formula  symmetry  system  method  remark  result
trigonal Cd₂SSe  No. 156  F replacing Se  DD-RSH-CAM  further charges may be stable  (-/+) CTL above the VBM 2.19 eV; (-/+) CTL below the CBM 0.07 eV
monoclinic As₂Ba₂Ge  No. 14  vacancy on the As sublattice, atomic position 4e: 0.24, 0.1, 0.67  hybrid DFT (HSE06)  -  (0/+) CTL above the VBM 0.61 eV; (0/+) CTL below the CBM 0.30 eV; (-/0) CTL above the VBM 0.64 eV; (-/0) CTL below the CBM 0.27 eV
bixbyite In₂O₃  -  Zn–N complex (Zn_In–N_O)  PBE0  at or just beyond a band edge in HSE06  (2-/-) CTL above the VBM 3.17 eV; (2-/-) CTL below the CBM 0.13 eV
orthorhombic Al₆O₁₁Sr₂  No. 58  H interstitial  DD-RSH-CAM  -  (-/+) CTL above the VBM 5.53 eV; (-/+) CTL below the CBM 2.61 eV
ZnGeAsP  Cc  Li on Zn's site  DD-RSH-CAM  -  (-/0) CTL above the VBM 0.03 eV; (-/0) CTL below the CBM 1.66 eV
tetragonal As₂CuGa₃Te₂  No. 115  Si replacing Ga, Wyckoff position 1d (0, 0, 0.5)  r2SCAN+rVV10 with HSE06 band edges  -  (0/+) CTL above the VBM 0.92 eV; (0/+) CTL below the CBM 0.01 eV
BaZn(BO3)F  P-6  Si on B's site  hybrid DFT (HSE06)  -  (0/+) CTL above the VBM 3.15 eV; (0/+) CTL below the CBM 2.32 eV; (-/0) CTL above the VBM 3.91 eV; (-/0) CTL below the CBM 1.57 eV
alpha-quartz O₂Si  No. 154  H–B complex (Hᵢ–B_Si)  DFT (r2SCAN)  -  (0/+) CTL above the VBM -0.35 eV
hexagonal HfO₉Si₃Sr  No. 188  vacancy on the O sublattice, Wyckoff site 6k, x = 0.42, y = 0.29, z = 0.25  r2SCAN with HSE06 band edges  further charges may be stable  (0/2+) CTL above the VBM 2.59 eV; (0/2+) CTL below the CBM 3.95 eV
HgGa4P4Se  R3m  P on Se's site  hybrid DFT (HSE06)  -  (-/+) CTL above the VBM 0.24 eV; (-/+) CTL below the CBM 1.39 eV
beta-BLi₃N₂  -  vacancy on the Li sublattice, atomic position 4e: 0.25, 0.51, 0.12  r2SCAN with HSE06 band edges  further charges may be stable  (-/0) CTL above the VBM 0.91 eV; (-/0) CTL below the CBM 3.80 eV
Ca4Si2O7F2  P21/c  Si vacancy, site 4e at 0.23 0.19 0.63  r2SCAN with HSE06 band edges  -  (2-/0) CTL above the VBM 3.29 eV; (2-/0) CTL below the CBM 3.17 eV; (4-/2-) CTL above the VBM 4.45 eV; (4-/2-) CTL below the CBM 2.01 eV